Formula, Symmetry, Functional, Remark, Result
Mn₂Fr₂BrCl₅, Amm2, r2SCAN meta-GGA, not the ground state, magnetic moment 10.0 μB/formula unit
Os₂V₃Ta₂Si, Pm, r2SCAN meta-GGA, -, net magnetic moment 0.00 μB/formula unit
Al₄Ir₂Mn, R3̄m, MVS, -, net magnetic moment 3.42 μB per formula unit
Fe2Co4AlGa, P4/nmm, DFT (PBEsol), another spin order may be lower, magnetic moment 9.92 μB per formula unit
Ba₄Sb₂S, I4̄2d, r²SCAN+rVV10, -, net magnetic moment per formula unit 0.00 μB
Bi₁₂Ni₄Sr, Im3̄, OFR2, -, total spin moment 0.00 μB/formula unit
PdY₁₁F₃₆, P1, r2SCAN meta-GGA, -, net moment 0.00 μB per formula unit
FeCuBe4, F-43m, r2SCAN meta-GGA, -, magnetic moment 0.00 μB per formula unit
NiMgC₂O₆, R3̄, PBEsol+SOC, -, net moment per formula unit 2.00 μB
PdCaBa₃, Cm, DFT-LDA, -, net magnetic moment 0.00 μB per formula unit
Rh₄GeSb₃, Pm, r²SCAN+rVV10, -, magnetic moment per formula unit 0.00 μB
SnCu₄BaSe₄, Amm2, HSE06 hybrid DFT, -, net magnetic moment 0.00 μB per formula unit
ZrHfCa₂O₆, R3, r2SCAN meta-GGA, -, total spin moment per formula unit 0.00 μB
PtTl, P63/mmc, r2SCAN meta-GGA, -, net magnetic moment per formula unit 0.00 μB
pilsenite (Bi4Te3), R-3m, DFT (PBEsol), -, magnetic moment 0.00 μB/formula unit
ZnK₂O₂, Ibam, HSE06 hybrid DFT, -, total magnetic moment 0.00 μB per formula unit
Cu₂Pd₇, C2/m, r2SCAN meta-GGA, -, magnetic moment 1.00 μB per formula unit
skippenite (Bi₂TeSe₂), -, HSE06+D3, -, magnetic moment 0.00 μB/formula unit
double perovskite NiMnSc₂O₆, -, PBEsol+U, not the ground state, total magnetic moment per formula unit 5.0 μB
ThSiSe, I4/mmm, r²SCAN+rVV10, -, magnetic moment per formula unit 0.00 μB
CsPdS₂O₈, C2/m, r2SCAN meta-GGA, -, net moment 0.00 μB/formula unit
YTaN2, R-3m, r2SCAN meta-GGA, -, net magnetic moment per formula unit 0.00 μB
UAuS, P4/nmm, DFT (PBE), -, total magnetic moment 2.90 μB/formula unit
In₈Sc₇CaTe₁₆, C2/m, r2SCAN meta-GGA, -, net magnetic moment 0.00 μB per formula unit